Simulation summary

When La2O2ICl [P4mm] is calculated with DFT (r2SCAN), the volume of the conventional unit cell is 139.6 Å³, the number of formula units Z is 1 and the volume per atom is 23.26 Å³.
When C4Br4S3 [P-1] is calculated with HSE06+D3(BJ), the volume of the unit cell is 495.7 Å³ and the number of atoms in the cell is 22.
We ran PBE+D3(BJ) on LaScTe3 [P3m1] and found that its cell volume (5 atoms) is 189.3 Å³.
We ran DFT-PBE on IrCu5 [R-3m] and found that its cell volume (hexagonal axes) is 244.7 Å³, its number of formula units Z is 3 and its volume per atom is 13.60 Å³.
We ran hybrid DFT (HSE06) on Na2ZnCl2Br2 [Cmmm] and found that its unit cell volume (Z = 2) is 361.0 Å³ and its volume per atom is 25.78 Å³.
When Ta7Mo [Cmmm] is calculated with DFT (r2SCAN), the volume of the conventional unit cell is 283.4 Å³, the number of formula units Z is 2 and the volume per atom is 17.71 Å³.
When Bi2FeGaO6 [R3] is calculated with r2SCAN+U, the volume of the conventional unit cell (hexagonal axes) is 371.1 Å³ and the number of atoms in the cell is 30.
We ran DFT (r2SCAN) on K4Pa3UO12 [Im-3m] and found that its volume of the unit cell (40 atoms) is 655.6 Å³.
When PdGaO2 [R-3m] is calculated with DFT-PBE, the unit cell volume (hexagonal axes) is 140.6 Å³, the number of atoms in the cell is 12 and the volume per atom is 11.72 Å³.
When C2N2S [Cmce] is calculated with rVV10, the unit cell volume (Z = 8) is 769.4 Å³ and the volume per atom is 19.23 Å³.
When face-centered cubic Co is calculated with DFT-PBEsol, the cell volume is 41.64 Å³ and the number of atoms in the cell is 4.
We ran DFT (r2SCAN) on CuSnP2 [I-42d] and found that its cell volume (Z = 4) is 336.8 Å³ and its volume per atom is 21.05 Å³.